First-principles data

Formula; Space group; Theory; Result
tetragonal Ti2CrH6; I4/mmm; GGA-PBE; "density 4.28 g/cm³; energy above competing phases 10 meV/atom; cohesive energy 3.46 eV/atom; states at Fermi level 0.40 per eV per atom"
Si2O3(OH)2; Cmc21; DD-r²SCANH; computed band gap 10.5 eV
cubic NaPb7S8; Fm-3m; GGA-PBEsol; magnetic moment 0.0 μB per atom
rhombohedral SrCdSn2O6; R3; HSE; formation energy -1.8 eV per atom
rhombohedral Li4BaAl; R-3m; GGA-PBEsol; "density 2.12 g/cm³; states at Fermi level 0.49 per eV per atom"
trigonal CaZr2CF4; P-3m1; r²SCAN+rVV10; formation energy -3.1 eV per atom
NaTl2ScF6; Fm-3m; r²SCAN+rVV10; formation energy -3.1 eV per atom
rhombohedral ordered Sc0.5In0.5N; R-3m; GGA-PBEsol; static dielectric constant 43
rhombohedral CsSiH3; R3m; r²SCAN; formation energy -0.2 eV per atom
MgAu4Sn5; C2/m; r²SCAN; magnetic moment 0.0 μB per atom
Mn2CrF6; P-1; r²SCAN+rVV10; "density 3.99 g/cm³; energy above competing phases 35 meV/atom; cohesive energy 4.61 eV/atom"
cubic SrPt2; Fd-3m; GGA-PBE; formation energy -0.9 eV per atom